Computed values

Calculations on Ag2 Ca3 In4 [#12] with r²SCAN yield a DOS at the Fermi level of 0.38 per eV per atom.

With r²SCAN, we obtain for cubic Laves phase HfCo<sub>2</sub> a wavelength of the reflectance dip of 740 nm and a reflectivity at the dip wavelength of 60 %.

Calculations on Fe3 H6 O14 P1 Pb1 S1 [#160] with HSE yield an optical dielectric constant of 3.51, an optical refractive index of 1.87, a birefringence Δn of 0.011, a sub-gap reflectivity R of 0.092 and an α<sub>e</sub> of 28.2 Å³ per formula unit. Measurements on Fe3 H6 O14 P1 Pb1 S1 (R3m) find a refractive index of 1.93 (corkite, at 589 nm, in the basal plane).

Calculations on N2 O1 Zr2 [#62] with HSE yield a calculated E<sub>gap</sub> of 0.73 eV.

Calculations on ScPt2Al3 [P6/mmm] with GGA-PBEsol yield a min. optical phonon freq. at Γ (imag. as negative) of -62.50 cm⁻¹.

Calculations on Li1 Na3 Pu2 S6 [#12] with r²SCAN yield a magnetization of 0.35 T.

With PET-OMat-S+D3(BJ) (machine-learned potential), we obtain for K1 Nb1 S2 [#194] an average lattice thermal conductivity at 300 K of 13.84 W/m·K, a κ<sub>L</sub> perpendicular to c at 300 K of 17.44 W/m·K, a c-axis κ<sub>lat</sub> at 300 K of 6.638 W/m·K and an isotopically pure lattice thermal conductivity κ<sub>pure</sub> at 300 K, averaged over x, y and z of 14.19 W/m·K.

Calculations on Cr (110) on rock salt-type HfC (110) with r2SCAN+rVV10 yield an interfacial distance of 1.58 Å.